Computed values

r²SCAN run on Cd₂Ge₂As₃P (C2, No. 5) finished: theoretical density = 5.30 g/cc, formation energy with respect to competing phases = 2 meV/atom, cohesive energy = 2.89 eV/atom
r2SCAN+rVV10 run on Tl2SrTiS4 (I-42m) finished: theoretical density = 5.37 g/cc, cohesive energy = 4.29 eV/atom
PBEsol run on CoNi5 (P-62m) finished: theoretical density = 9.382 g/cc, mean distance to the closest neighbouring atom = 2.446 Å, lattice constant a = 4.244 Å, unit cell dimension c = 3.999 Å, mean bond length between the Co site and its 12 nearest neighbours = 2.449 Å
HSE06 run on Rb₂LiSbCl₆ (Fm3̄m, No. 225) finished: theoretical density = 2.996 g/cc, mean distance to the closest neighbouring atom = 2.809 Å, lattice constant a = 10.43 Å, mean bond length between the Sb site and its 6 nearest neighbours = 2.635 Å
r²SCAN run on Ni₂ZnGe₃ (C222₁, No. 20) finished: theoretical density = 7.75 g/cc, formation energy with respect to competing phases = 44 meV/atom, cohesive energy = 3.88 eV/atom, density of states at the Fermi level = 0.29 per eV per atom
r²SCAN run on CaCuGe₃ (Cmmm, No. 65) finished: theoretical density = 5.57 g/cc, cohesive energy = 3.83 eV/atom, density of states at the Fermi level = 0.28 per eV per atom
r2SCAN+rVV10 run on La₂InTe (Cmcm, No. 63) finished: theoretical density = 6.48 g/cc, formation energy with respect to competing phases = 9 meV/atom, cohesive energy = 4.65 eV/atom, density of states at the Fermi level = 0.60 per eV per atom
r²SCAN run on ruthenium tetraphosphide (RuP₄) (C222₁, No. 20) finished: theoretical density = 4.81 g/cc, formation energy with respect to competing phases = 37 meV/atom, cohesive energy = 4.46 eV/atom; vs experiment: RuP4 (r (CdP4 type), P21/c): density = 4.86 g/cm³ (298 K, X-ray density)
r²SCAN run on CuInP₄ (F222, No. 22) finished: theoretical density = 4.28 g/cc, formation energy with respect to competing phases = 86 meV/atom, cohesive energy = 3.45 eV/atom
r²SCAN run on Na₂CaTi₃W₃FeCo₅As₉ (Cm, No. 8) finished: theoretical density = 7.24 g/cc, formation energy with respect to competing phases = 43 meV/atom, cohesive energy = 4.56 eV/atom
r²SCAN run on SrMg2P2 (P-3m1) finished: theoretical density = 2.840 g/cc, mean distance to the closest neighbouring atom = 2.704 Å, lattice constant a = 4.294 Å, unit cell dimension c = 7.257 Å, mean bond length between the P site and its 4 nearest neighbours = 2.603 Å
r2SCAN+rVV10 run on non-crystalline La–Zr–Ta–O (13.9 at.% La, 10.2 at.% Zr, 9.9 at.% Ta and 66 at.% O) (remark: a learned potential made the glass) finished: mass per unit volume = 6.74 g/cc
r2SCAN+rVV10 run on non-crystalline Si–Zr–Ca–Al–O–N (24.4 at.% Si, 6.5 at.% Zr, 3.8 at.% Ca, 3.4 at.% Al, 44.6 at.% O and 17.3 at.% N) (remark: a learned potential made the glass) finished: mass per unit volume = 3.12 g/cc
r²SCAN run on Cr₃Te₄ (Pm3̄m, No. 221) finished: theoretical density = 6.25 g/cc, formation energy with respect to competing phases = 215 meV/atom, cohesive energy = 3.03 eV/atom, density of states at the Fermi level = 0.37 per eV per atom
r2SCAN+rVV10 run on non-crystalline Si–Al–Ca–O (18.8 at.% Si, 12.4 at.% Al, 6.4 at.% Ca and 62.5 at.% O) (remark: a learned potential made the glass) finished: density (d) = 2.664 g/cc, Young's modulus (Y) = 83.349 GPa, mean coordination of the cations = 4.470, average bond length d_avg = 1.871 Å, formation energy per atom (E_form) = -3.127 eV/atom
r²SCAN run on lithium magnesium germanate (Li₂MgGeO₄) (Pmn2₁, No. 31) finished: theoretical density = 3.38 g/cc, formation energy with respect to competing phases = -14 meV/atom, cohesive energy = 4.87 eV/atom
r2SCAN+rVV10 run on FePdSnGeS₄ (P2₁, No. 4) finished: theoretical density = 5.71 g/cc, formation energy with respect to competing phases = 53 meV/atom, cohesive energy = 4.13 eV/atom
r2SCAN+rVV10 run on amorphous Hf31Si25Al22Y22 oxide (remark: a learned potential made the glass) finished: mass per unit volume = 5.60 g/cc
r²SCAN run on FeIn₄Si₅ (Pmm2, No. 25) finished: theoretical density = 5.34 g/cc, cohesive energy = 3.77 eV/atom, density of states at the Fermi level = 0.29 per eV per atom
r2SCAN+rVV10 run on non-crystalline GeSbS (atomic ratio Ge:Sb:S = 38:19:43) (remark: a learned potential made the glass) finished: mass per unit volume = 4.23 g/cc
r²SCAN run on Cu₂RuO₄ (P1̄, No. 2) finished: theoretical density = 6.21 g/cc, formation energy with respect to competing phases = 204 meV/atom, cohesive energy = 4.38 eV/atom
r²SCAN run on CeCrS₃ (Pnma, No. 62) finished: theoretical density = 4.92 g/cc
r2SCAN+rVV10 run on BiCu₂InTe₄ (Pm, No. 6) finished: theoretical density = 6.75 g/cc, formation energy with respect to competing phases = 44 meV/atom, cohesive energy = 3.15 eV/atom
r2SCAN+rVV10 run on In₃AsS₃ (Cm, No. 8) finished: theoretical density = 4.67 g/cc, cohesive energy = 3.51 eV/atom
revTPSS run on Co₂NiGe₂ (Pmma, No. 51) finished: theoretical density = 8.84 g/cc, density of states at the Fermi level = 0.56 per eV per atom
HSE06 run on MgSnN₂O₈ (C2/m, No. 12) finished: theoretical density = 4.096 g/cc, mean distance to the closest neighbouring atom = 1.464 Å, lattice constant a = 7.529 Å, unit-cell parameter b = 4.896 Å, unit cell dimension c = 6.579 Å, β angle of the conventional unit cell = 90.36 °
r²SCAN run on Ruddlesden–Popper Sr₄Cr₃O₁₀ finished: theoretical density = 5.50 g/cc, formation energy with respect to competing phases = 14 meV/atom, cohesive energy = 5.44 eV/atom, density of states at the Fermi level = 0.29 per eV per atom
r²SCAN run on Mo₂Co₃Al (P4/mmm, No. 123) finished: theoretical density = 8.981 g/cc, mean distance to the closest neighbouring atom = 2.516 Å, lattice constant a = 2.672 Å, unit cell dimension c = 10.24 Å, minimum distance from Mo to any other atom = 2.599 Å
r²SCAN run on Co₅Zn₄ (I4/mmm, No. 139) finished: theoretical density = 8.67 g/cc, cohesive energy = 3.25 eV/atom, density of states at the Fermi level = 0.441 per eV per atom
r²SCAN run on MnCoB₂ (Pmc2₁, No. 26) finished: theoretical density = 7.01 g/cc, formation energy with respect to competing phases = 63 meV/atom, cohesive energy = 5.40 eV/atom, density of states at the Fermi level = 0.39 per eV per atom
r2SCAN+rVV10 run on U₂SbTe (R3̄m, No. 166) finished: theoretical density = 9.82 g/cc, formation energy with respect to competing phases = 5 meV/atom, cohesive energy = 5.12 eV/atom, density of states at the Fermi level = 0.73 per eV per atom
r²SCAN run on ZrAgZn₄ (F4̄3m, No. 216) finished: theoretical density = 8.017 g/cc, mean distance to the closest neighbouring atom = 2.701 Å, lattice constant a = 7.253 Å, mean bond length between the Zn site and its 6 nearest neighbours = 2.564 Å